Crystal  Symmetry  Theory  Result
As₂Cs₂O₁₆SnTiW₂  P1  r2SCAN  unit cell volume (Z = 1) 445.4 Å³
BaCd₂Sb₂  Fmmm  r2SCAN  unit cell volume 624.5 Å³; number of formula units Z 4